## Ga3Al2InN6 (space group P31m)
GGA-PBEsol results
ε(0): 10.4